Simulation summary

## K3TlU2Se6 [C2/m]
r2SCAN+rVV10 results
b-axis hole effective mass: 1.5 mₑ
hole effective mass at 18° from the normal to the ab plane: 33 mₑ

## CaCoB [P4/nmm, #129]
r2SCAN+rVV10 results
mean Bader effective charge Q_B of Ca: 1.25 e
mean Bader effective charge Q_B of Co: -0.20 e
mean Bader effective charge Q_B of B: -1.06 e

## InVO4-III
BLYP results
lowest q = 0 optical phonon frequency ν_opt (minus sign if imaginary): 100.5 cm⁻¹

## Cs3CaCe2S6 [C2/m, #12]
r2SCAN+rVV10 results
average Bader volume of Cs: 36.4 Å³
average Bader volume of Ca: 13.9 Å³
average Bader volume of Ce: 19.5 Å³
average Bader volume of S: 33.5 Å³

## Mg2RhZn6 [P-3m1]
r²SCAN results
V_zz at the Mg nucleus: 1.35 ×10²¹ V/m²
EFG asymmetry parameter η at the Mg site: 0.00
absolute value of the nuclear quadrupole coupling constant of magnesium: 6.47 MHz
highest Mg NQR frequency: 1.94 MHz
V_zz at the Rh nucleus: -4.95 ×10²¹ V/m²
EFG asymmetry parameter η at the Rh site: 0.00

## CrPaAsO6 [P-31c]
HSE06 results
calculated electronic band gap: 0.00 eV

## HgZnSe2 [R3m, #160]
r2SCAN+rVV10 results
bulk modulus B: 59 GPa

## Ti2MnRh2CuGa2 [P-4m2, #115]
r²SCAN results
resistivity temperature coefficient α at room temperature: 0.37 % per K
resistivity ρ at T = 77 K: 3.6 uOhm cm
electrical resistivity ρ at room temperature of a 8 nm wire oriented along the most favourable of the three axes: 44 uOhm cm
current-weighted electron mean free path at room temperature: 8.7 nm
Drude momentum relaxation time at room temperature: 20 fs
Wiedemann–Franz estimate of κ_e at room temperature: 30 W/m-K

## FeSeS [P2_1/c, #14], (010) slab, 11.0 Å slab
HISS results
surface electron affinity: 3.76 eV

## LiGaI4 [P21/c]
r2SCAN shifted to the HSE06 gap + spin-orbit coupling results
zero-frequency electronic refractive index: 2.07
high-frequency dielectric constant ε_∞: 4.27
refractive index at a wavelength of 589 nm: 2.16
long-wavelength refractive-index anisotropy: 0.056
birefringence Δn at 589 nm: 0.068
Abbe value: 15

## CrNbF6 [P-1, #2]
r2SCAN + spin-orbit coupling results
Cr orbital magnetic moment (spin quantization axis along [−0.95 1 −0.35]): -0.034 μB
Nb orbital magnetic moment (spin quantization axis along [−0.95 1 −0.35]): -0.053 μB
Cr orbital magnetic moment (spin quantization axis along [0.55 0.48 1]): -0.014 μB
Nb orbital magnetic moment (spin quantization axis along [0.55 0.48 1]): -0.050 μB

## Rb4Pu3ZrS8 [R-3m, #166]
r2SCAN+rVV10 results
number of 4p electrons per rubidium atom in filled states: 6.0
occupied Rb 4p band centre relative to E_F: -12.54 eV
number of 6d electrons per plutonium atom in filled states: 2.0
number of 5f electrons per plutonium atom in filled states: 5.4
occupied Pu 5f band centre relative to E_F: -1.05 eV
number of 4d electrons per zirconium atom in filled states: 2.5